CeTh7O16 (C2/m, monoclinic) by DD-r2SCANH with spin-orbit coupling -> theoretical VBM–CBM gap 3.9 eV